Calculated properties

caesium hexafluoronickelate(IV) (Cs2NiF6) in Fm-3m, No. 225 / DFT (PBE) / unit cell volume 748.9 Å³ / number of atoms in the cell 36 / volume per atom 20.80 Å³
Ga3Al5Rh8 in P1, No. 1 / PET-OMAD-S+D3(BJ) (machine-learned potential) / unit cell volume 211.6 Å³ / number of atoms in the cell 16 / volume per atom 13.23 Å³
Mg2AsCl in R3m / DFT-LDA / unit cell volume (hexagonal axes, 12 atoms) 310.9 Å³
V5Mg9CaO15 in Cm, No. 8 / r2SCAN+U / unit cell volume (Z = 2) 591.0 Å³ / volume per atom 9.850 Å³
Ga3AlHg2Se4 in Cm, No. 8 / r2SCAN meta-GGA / unit cell volume (20 atoms) 555.2 Å³ / volume per atom 27.76 Å³
rock-salt hafnium(IV) carbide / DFT (PBE) / unit cell volume (Z = 4) 101.1 Å³ / volume per atom 12.64 Å³
SnHfO4 in Pnc2, No. 30 / MACE-MPA-0 (machine-learned potential) / unit cell volume 148.3 Å³ / number of formula units Z 2
PtCoMn in I4mm, No. 107 / DFT (PBEsol) / unit cell volume (6 atoms) 75.56 Å³